1. cubic ordered Mg₀.₂₅Cd₀.₇₅O [P4̄3m], N atom occupying an O lattice site (NO): r2SCAN with HSE06 band edges (+/0) CTL above the VBM 0.94 eV, (+/0) CTL below the CBM 0.89 eV
2. monoclinic Ga₃Ni₈Ti [Pm]: DFT-r2SCAN mass density 8.74 g/cc, E_hull (compound itself excluded from the hull) 31 meV/atom, energy of cohesion 4.57 eV atom⁻¹, D(EF) 0.53 per eV per atom
3. Sc4Ni2RhAu [R-3m]: DFT-r2SCAN average atomic basin volume of scandium from Bader analysis 10.7 Å^3, average atomic basin volume of nickel from Bader analysis 19.9 Å^3, average atomic basin volume of rhodium from Bader analysis 25.1 Å^3, average atomic basin volume of gold from Bader analysis 27.6 Å^3
4. RuCuAl2 [Fm-3m], (110) surface, 10.5 Å film: DFT (LDA) (remark: doubtful: it includes the strain energy of another functional's geometry) surface energy 1.72 J m-2
5. orthorhombic AuCa [Pnma]: DFT-r2SCAN NN Au–Au separation 2.90 Å, dNN(Ca–Au) 3.08 Å
6. orthorhombic ordered Mo₀.₅W₀.₅Ge₂ [Cmmm], at p = 8 GPa: DFT-PBEsol average volume per atom 14.3 Å^3/atom
7. In2Se5 [I4/m], at 600 K: r2SCAN+rVV10 phononic part of the thermal conductivity 1.2 W/(m·K), lattice thermal conductivity κ_pure of isotopically pure material 1.2 W/(m·K), lattice thermal conductivity at a grain size of 100 nm 0.92 W/(m·K), phonon thermal diffusivity 0.79 mm²/s, volumetric specific heat at constant volume 1.52 MJ/(m³ K), specific-heat-weighted anharmonic phonon linewidth in percent of frequency 6.8
8. film of DyCl₃(001) on Li₃TaO₄(001): r2SCAN+rVV10 with HSE06 band edges (remark: 4f levels left out) valence band offset Ev(film) − Ev(substrate) -1.23 eV, conduction band offset Ec(film) − Ec(substrate) -2.60 eV
9. ScTa5 [C2/m]: HISS density of states within about 0.2 eV of the Fermi energy 0.925 states/eV per atom
10. cubic Sn₁₂Ga₄Ba [Im3̄]: DFT-r2SCAN density of states at the Fermi energy 0.47 per eV per atom
11. orthorhombic tin selenide [Pnma], Tm substituting for Sn: r2SCAN+rVV10 with HSE06 band edges (remark: further charges may be stable; 4f levels left out) (+/0) CTL above the VBM 1.04 eV, (+/0) CTL below the CBM 0.00 eV
12. monoclinic WSrBa₂O₆ [C2/m], Mn atom occupying a W lattice site (MnW): DFT-HSE06 (remark: further charges may be stable) (+/2-) CTL above the VBM 1.06 eV, (+/2-) CTL below the CBM 3.23 eV
13. MoPt3Al2 [P4/mmm]: BEEF-vdW lowest q = 0 optical phonon frequency ν_opt (minus sign if imaginary) 46.87 cm⁻¹
14. TiSe3 [P21/m], (100) surface, ending in Se over Se and Ti, from the bulk band edges: DFT-HSE06 surface EA 4.40 eV
15. tetragonal MgSrSbF [P4/nmm], vacancy on the Mg sublattice (VMg), under the most favorable growth conditions for the defect: r2SCAN with HSE06 band edges (remark: further charges may be stable) defect formation energy of the +2 charge state for EF at the valence band edge 1.48 eV, defect formation energy of the 0 charge state for EF at the valence band edge 1.80 eV, defect formation energy of the -2 charge state for EF at the valence band edge 2.46 eV
16. orthorhombic ZnRhRuHf [Pmmm]: DFT-r2SCAN G 84.5 GPa, Young's modulus 222 GPa, Poisson ratio (ν) 0.32, mass density 12.4 g/cc, bulk modulus B 201 GPa, universal anisotropy index A^U 0.30
17. rhombohedral indium oxide [R3̄], +0.75% shear, axes [112̄0] and [11̄00]: GW (G0W0 from HSE06) theoretical band gap 3.02 eV; vs measured: unstrained In2O3 (cubic, Ia-3): band gap = 2.8 eV (direct)
18. triclinic NbAg₂RbCl₈ [P1̄]: DFT-HSE06 theoretical direct gap Eg^dir 1.04 eV, bandgap calculated with spin–orbit coupling (SOC) 1.03 eV
19. tetragonal Cu₆BaP₄ [I4/mmm]: DFT-r2SCAN lightness (L*) 64, CIELAB a* (+ red, − green) 41, b* coordinate in CIELAB colour space 29, metric chroma C*ab 50
20. trigonal Sn₃Ti₂S₄Se₆ [P3m1], using the Hf₂Sn₃S₄Se₆ cell parameters: PET-OMat-S+D3(BJ) (machine-learned potential) lowest q = 0 optical phonon frequency ν_opt (minus sign if imaginary) -108.6 cm⁻¹
21. hexagonal lanthanum oxide, 300 K: DFT-r2SCAN frequency ω at which the normalized cumulative κL of 100 nm grains reaches 50% 87 cm⁻¹, frequency ω at which the normalized cumulative κL of 100 nm grains reaches 90% 304 cm⁻¹
22. Mn3Fe5 [R32]: DFT-r2SCAN lowest q = 0 optical phonon frequency ν_opt (minus sign if imaginary) 78.03 cm⁻¹
23. R-3m Sb(0001) on Fm-3m CdF2(111): r2SCAN+rVV10 with HSE06 band edges (remark: this method failed a lab check: a barrier's change between two metals on one substrate) n-SBH 0.642 eV, p-SBH 4.58 eV
24. germanium-I, C-As pair (CGe–AsGe): DFT-r2SCAN (+/0) CTL above the VBM 0.11 eV, (0/-) CTL above the VBM 0.39 eV
25. monoclinic yttrium metaphosphate [P2₁/m], (101̄)-oriented surface, outermost layer 2 O, subsurface 2 O, from the bulk band edges: DFT-r2SCAN valence band maximum below the vacuum level 8.75 eV
26. Ba3Sc4O9 [R-3]: DFT-r2SCAN mass density 5.302 g/cc, mean nearest-neighbor separation 2.195 Å, a-axis length 5.791 Å, cell parameter along the c axis 23.80 Å, Sc-site bond length averaged over the 6 nearest neighbours 2.132 Å
27. alpha-SrSiO3 [C2/c], interstitial O: r2SCAN with HSE06 band edges (+/0) CTL above the VBM 0.96 eV, (+/0) CTL below the CBM 5.46 eV, (0/-) CTL above the VBM 2.97 eV, (0/-) CTL below the CBM 3.45 eV, (-/2-) CTL above the VBM 3.13 eV, (-/2-) CTL below the CBM 3.29 eV
28. CuFeV4O12 [C2]: r2SCAN+U and HSE06 elastic constant C46 -1.2 GPa
29. triclinic Fe₅P₄O₁₆ [P1̄]: DFT-HSE06 theoretical band gap 1.07 eV
30. Ga4Al2P3As3 [Pm]: DFT (LDA) (remark: doubtful) CBM effective mass 0.16 m0
31. triclinic C₁₃H₁₃ClCuN₂O₂ [P1̄]: r2SCAN+rVV10 splitting between the top valence band and the next same-spin band 0.14 eV
32. LuIr₂(111)/TaAs₂(101̄) junction: r2SCAN+rVV10 work of separation per unit area 2.82 J m-2, shortest film–substrate distance 2.44 Å, contact potential across the interface -1.18 eV